DFT results

- Ag2Cr2O7 (P-1), electrons: HSE06 with spin–orbit coupling Seebeck coefficient α for a doping density of 1e+18/cm³ at 600 K -776 μV K⁻¹, Seebeck coefficient α for a doping density of 1e+19/cm³ at 600 K -578 μV K⁻¹, Seebeck coefficient α for a doping density of 1e+20/cm³ at 600 K -379 μV K⁻¹, Seebeck coefficient α for a doping density of 1e+21/cm³ at 600 K -181 μV K⁻¹
- Cs2PtI6 (Fm-3m), electrons: r²SCAN with spin–orbit coupling (remark: The undoped crystal's own electrons and holes change the coefficient by 10 μV/K or more up to 10¹⁸ per cm³ at 600 K and up to 10¹⁹ at 900 K, and the second set's often at heavier doping and lower temperature too. Those values hang on the gap, and on giving electrons and holes the same relaxation time. r2SCAN usually makes a gap too narrow. HSE06 gives these bands a gap of 1.04 eV) Seebeck coefficient α for a doping density of 1e+18/cm³ at 600 K -402 μV K⁻¹, Seebeck coefficient α for a doping density of 1e+19/cm³ at 600 K -357 μV K⁻¹, Seebeck coefficient α for a doping density of 1e+20/cm³ at 600 K -175 μV K⁻¹, Seebeck coefficient α for a doping density of 1e+21/cm³ at 600 K -46 μV K⁻¹
- Te4O9 (R-3), holes: r²SCAN with spin–orbit coupling Seebeck coefficient α for a doping density of 1e+18/cm³ at 600 K 779 μV K⁻¹, Seebeck coefficient α for a doping density of 1e+19/cm³ at 600 K 581 μV K⁻¹, Seebeck coefficient α for a doping density of 1e+20/cm³ at 600 K 382 μV K⁻¹, Seebeck coefficient α for a doping density of 1e+21/cm³ at 600 K 186 μV K⁻¹
- monoclinic InKRb2F6, CB electrons: r²SCAN with spin–orbit coupling Seebeck coefficient α for a doping density of 1e+18/cm³ at 600 K -513 μV K⁻¹, Seebeck coefficient α for a doping density of 1e+19/cm³ at 600 K -317 μV K⁻¹, Seebeck coefficient α for a doping density of 1e+20/cm³ at 600 K -138 μV K⁻¹
- RbOH·H2O (Cmc21, #36), CB electrons: HSE06 with spin–orbit coupling Seebeck coefficient α for a doping density of 1e+18/cm³ at 600 K -480 μV K⁻¹, Seebeck coefficient α for a doping density of 1e+19/cm³ at 600 K -285 μV K⁻¹, Seebeck coefficient α for a doping density of 1e+20/cm³ at 600 K -114 μV K⁻¹
- Sn2TlBr5 (I4/mcm, #140), holes: HSE06 with spin–orbit coupling Seebeck coefficient α for a doping density of 1e+18/cm³ at 600 K 733 μV K⁻¹, Seebeck coefficient α for a doping density of 1e+19/cm³ at 600 K 534 μV K⁻¹, Seebeck coefficient α for a doping density of 1e+20/cm³ at 600 K 336 μV K⁻¹, Seebeck coefficient α for a doping density of 1e+21/cm³ at 600 K 144 μV K⁻¹
- ordered Ba0.5Ca0.5AgP (P-3m1, #164), holes: r²SCAN with spin–orbit coupling (remark: The undoped crystal's own electrons and holes change the coefficient by 10 μV/K or more up to 10¹⁹ per cm³ at 600 K and up to 10¹⁹ at 900 K, and the second set's often at heavier doping and lower temperature too. Those values hang on the gap, and on giving electrons and holes the same relaxation time. r2SCAN usually makes a gap too narrow. HSE06 gives these bands a gap of 0.55 eV) Seebeck coefficient α for a doping density of 1e+18/cm³ at 600 K 159 μV K⁻¹, Seebeck coefficient α for a doping density of 1e+19/cm³ at 600 K 233 μV K⁻¹, Seebeck coefficient α for a doping density of 1e+20/cm³ at 600 K 113 μV K⁻¹
- tetragonal AuCsCl3 perovskite (I4/mmm, #139), holes: r²SCAN with spin–orbit coupling (remark: The undoped crystal's own electrons and holes change the coefficient by 10 μV/K or more up to 10¹⁸ per cm³ at 600 K and up to 10¹⁹ at 900 K, and the second set's often at heavier doping and lower temperature too. Those values, of which some even have their sign reversed, hang on the gap, and on giving electrons and holes the same relaxation time. r2SCAN usually makes a gap too narrow. HSE06 gives these bands a gap of 0.94 eV) Seebeck coefficient α for a doping density of 1e+18/cm³ at 600 K 305 μV K⁻¹, Seebeck coefficient α for a doping density of 1e+19/cm³ at 600 K 385 μV K⁻¹, Seebeck coefficient α for a doping density of 1e+20/cm³ at 600 K 205 μV K⁻¹, Seebeck coefficient α for a doping density of 1e+21/cm³ at 600 K 62 μV K⁻¹
- SnGa4O7 (Pmn21, #31), CB electrons: r²SCAN with spin–orbit coupling Seebeck coefficient α for a doping density of 1e+18/cm³ at 600 K -557 μV K⁻¹, Seebeck coefficient α for a doping density of 1e+19/cm³ at 600 K -360 μV K⁻¹, Seebeck coefficient α for a doping density of 1e+20/cm³ at 600 K -175 μV K⁻¹, Seebeck coefficient α for a doping density of 1e+21/cm³ at 600 K -57 μV K⁻¹
- TlAlO2 (Fd-3m), holes: HSE06 with spin–orbit coupling Seebeck coefficient α for a doping density of 1e+18/cm³ at 600 K 815 μV K⁻¹, Seebeck coefficient α for a doping density of 1e+19/cm³ at 600 K 617 μV K⁻¹, Seebeck coefficient α for a doping density of 1e+20/cm³ at 600 K 418 μV K⁻¹, Seebeck coefficient α for a doping density of 1e+21/cm³ at 600 K 220 μV K⁻¹
- NaLi5Sn4 (R3m), electrons: HSE06 with spin–orbit coupling Seebeck coefficient α for a doping density of 1e+18/cm³ at 600 K -16 μV K⁻¹, Seebeck coefficient α for a doping density of 1e+19/cm³ at 600 K -16 μV K⁻¹, Seebeck coefficient α for a doping density of 1e+20/cm³ at 600 K -17 μV K⁻¹, Seebeck coefficient α for a doping density of 1e+21/cm³ at 600 K -15 μV K⁻¹
- PdK2RbF5 (P4/mbm, #127), holes: HSE06 with spin–orbit coupling (remark: The holes are so heavy that they may hop rather than move in bands, which the calculation assumes) Seebeck coefficient α for a doping density of 1e+18/cm³ at 600 K 847 μV K⁻¹, Seebeck coefficient α for a doping density of 1e+19/cm³ at 600 K 648 μV K⁻¹, Seebeck coefficient α for a doping density of 1e+20/cm³ at 600 K 450 μV K⁻¹, Seebeck coefficient α for a doping density of 1e+21/cm³ at 600 K 249 μV K⁻¹
- AlY3C3 (Pmma, #51), holes: HSE06 with spin–orbit coupling Seebeck coefficient α for a doping density of 1e+18/cm³ at 600 K -1 μV K⁻¹, Seebeck coefficient α for a doping density of 1e+19/cm³ at 600 K -1 μV K⁻¹, Seebeck coefficient α for a doping density of 1e+20/cm³ at 600 K -1 μV K⁻¹, Seebeck coefficient α for a doping density of 1e+21/cm³ at 600 K -5 μV K⁻¹
- high cristobalite (SiO2), CB electrons: r²SCAN with spin–orbit coupling Seebeck coefficient α for a doping density of 1e+18/cm³ at 600 K -519 μV K⁻¹, Seebeck coefficient α for a doping density of 1e+19/cm³ at 600 K -322 μV K⁻¹, Seebeck coefficient α for a doping density of 1e+20/cm³ at 600 K -143 μV K⁻¹
- Sr2PdF6 (Cmce), holes: HSE06 with spin–orbit coupling (remark: The holes are so heavy that they may hop rather than move in bands, which the calculation assumes) Seebeck coefficient α for a doping density of 1e+18/cm³ at 600 K 813 μV K⁻¹, Seebeck coefficient α for a doping density of 1e+19/cm³ at 600 K 614 μV K⁻¹, Seebeck coefficient α for a doping density of 1e+20/cm³ at 600 K 416 μV K⁻¹, Seebeck coefficient α for a doping density of 1e+21/cm³ at 600 K 212 μV K⁻¹
- BiCO3F (P-62m, #189), CB electrons: r²SCAN with spin–orbit coupling Seebeck coefficient α for a doping density of 1e+18/cm³ at 600 K -656 μV K⁻¹, Seebeck coefficient α for a doping density of 1e+19/cm³ at 600 K -458 μV K⁻¹, Seebeck coefficient α for a doping density of 1e+20/cm³ at 600 K -264 μV K⁻¹, Seebeck coefficient α for a doping density of 1e+21/cm³ at 600 K -110 μV K⁻¹
- W2ZrO8 (P-3m1, #164), CB electrons: r²SCAN with spin–orbit coupling Seebeck coefficient α for a doping density of 1e+18/cm³ at 600 K -638 μV K⁻¹, Seebeck coefficient α for a doping density of 1e+19/cm³ at 600 K -440 μV K⁻¹, Seebeck coefficient α for a doping density of 1e+20/cm³ at 600 K -254 μV K⁻¹, Seebeck coefficient α for a doping density of 1e+21/cm³ at 600 K -108 μV K⁻¹
- LiNbO3-type ZnPbO3, CB electrons: HSE06 with spin–orbit coupling Seebeck coefficient α for a doping density of 1e+18/cm³ at 600 K -376 μV K⁻¹, Seebeck coefficient α for a doping density of 1e+19/cm³ at 600 K -190 μV K⁻¹, Seebeck coefficient α for a doping density of 1e+20/cm³ at 600 K -60 μV K⁻¹
- ordered BaSe0.75S0.25 (R-3m, #166), CB electrons: HSE06 with spin–orbit coupling Seebeck coefficient α for a doping density of 1e+18/cm³ at 600 K -584 μV K⁻¹, Seebeck coefficient α for a doping density of 1e+19/cm³ at 600 K -387 μV K⁻¹, Seebeck coefficient α for a doping density of 1e+20/cm³ at 600 K -198 μV K⁻¹, Seebeck coefficient α for a doping density of 1e+21/cm³ at 600 K -53 μV K⁻¹
- Sn3In4O12 (P1, #1), holes: r²SCAN with spin–orbit coupling (remark: The holes are so heavy that they may hop rather than move in bands, which the calculation assumes) Seebeck coefficient α for a doping density of 1e+18/cm³ at 600 K 827 μV K⁻¹, Seebeck coefficient α for a doping density of 1e+19/cm³ at 600 K 628 μV K⁻¹, Seebeck coefficient α for a doping density of 1e+20/cm³ at 600 K 430 μV K⁻¹, Seebeck coefficient α for a doping density of 1e+21/cm³ at 600 K 232 μV K⁻¹
- ScBr3 (R-3, #148), CB electrons: HSE06 with spin–orbit coupling Seebeck coefficient α for a doping density of 1e+18/cm³ at 600 K -812 μV K⁻¹, Seebeck coefficient α for a doping density of 1e+19/cm³ at 600 K -614 μV K⁻¹, Seebeck coefficient α for a doping density of 1e+20/cm³ at 600 K -415 μV K⁻¹, Seebeck coefficient α for a doping density of 1e+21/cm³ at 600 K -216 μV K⁻¹
- Hf4Ba5S13 (I4/mmm, #139), holes: r²SCAN with spin–orbit coupling (remark: The undoped crystal's own electrons and holes change the coefficient by 10 μV/K or more up to 10¹⁹ per cm³ at 900 K, and the second set's often at heavier doping and lower temperature too. Those values hang on the gap, and on giving electrons and holes the same relaxation time. r2SCAN usually makes a gap too narrow. HSE06 gives these bands a gap of 1.37 eV) Seebeck coefficient α for a doping density of 1e+18/cm³ at 600 K 723 μV K⁻¹, Seebeck coefficient α for a doping density of 1e+19/cm³ at 600 K 528 μV K⁻¹, Seebeck coefficient α for a doping density of 1e+20/cm³ at 600 K 330 μV K⁻¹, Seebeck coefficient α for a doping density of 1e+21/cm³ at 600 K 130 μV K⁻¹
- ZrCdRbF7 (Cmcm, #63), CB electrons: HSE06 with spin–orbit coupling Seebeck coefficient α for a doping density of 1e+18/cm³ at 600 K -518 μV K⁻¹, Seebeck coefficient α for a doping density of 1e+19/cm³ at 600 K -322 μV K⁻¹, Seebeck coefficient α for a doping density of 1e+20/cm³ at 600 K -143 μV K⁻¹
- La2GeWO8 (I-4, #82), holes: r²SCAN with spin–orbit coupling (remark: The holes are so heavy that they may hop rather than move in bands, which the calculation assumes) Seebeck coefficient α for a doping density of 1e+18/cm³ at 600 K 837 μV K⁻¹, Seebeck coefficient α for a doping density of 1e+19/cm³ at 600 K 638 μV K⁻¹, Seebeck coefficient α for a doping density of 1e+20/cm³ at 600 K 440 μV K⁻¹, Seebeck coefficient α for a doping density of 1e+21/cm³ at 600 K 242 μV K⁻¹